Calculated properties

Compound & Space group & Functional & Result \\
\hline
PdAuZn & I4mm, no. 107 & LDA & cell volume V 86.11 Å³; number of atoms in the cell 6 \\
Na6Bi2SC4O16 & Fd-3, no. 203 & GGA-PBEsol & cell volume V 2986 Å³; number of formula units Z 8 \\